- YVPt6 (P4/mmm): r2SCAN electrons per atom (filled shells, Y 4d) 2.2, band centre from the Fermi level (filled shells, Y 4d) -3.60 eV, electrons per atom (filled shells, V 3d) 3.7, band centre from the Fermi level (filled shells, V 3d) -2.32 eV, electrons per atom (filled shells, Pt 5d) 9.0, band centre from the Fermi level (filled shells, Pt 5d) -3.50 eV
- C$_{16}$H$_{10}$F$_{4}$O$_{2}$S$_{2}$ (C2/c): r²SCAN+rVV10 hole mass (at 7° from the normal to the bc plane) 1.4 m_e, hole mass (at 7° from c) 45 m_e
- BIr$_{6}$Mn$_{2}$ (Fm$\bar{3}$m): r2SCAN states at Fermi level with spin-orbit coupling 0.77 per eV per atom, cohesive energy with spin-orbit coupling 5.91 eV/atom
- ordered Si$_{0.5}$Ge$_{0.5}$O$_{2}$ (P1), pressure: 2 GPa: r2SCAN lowest optical phonon at the zone centre (negative if imaginary) 72.61 cm⁻¹